Crystal  Space group  Theory  Result
Cu(O2)(SeO3)  P212121  hybrid DFT (HSE06)  largest sphere-integrated Cu moment magnitude 0.63 μ_B; largest sphere-integrated O moment magnitude 0.59 μ_B
BaVO$_3$  C222$_1$  hybrid DFT (HSE06)  largest sphere-integrated V moment magnitude 0.82 μ_B
ScNb$_2$O$_6$  P2$_1$/c  hybrid DFT (HSE06)  largest sphere-integrated Nb moment magnitude 0.24 μ_B
In2V3Cl8  C2/m  hybrid DFT (HSE06)  largest sphere-integrated V moment magnitude 2.48 μ_B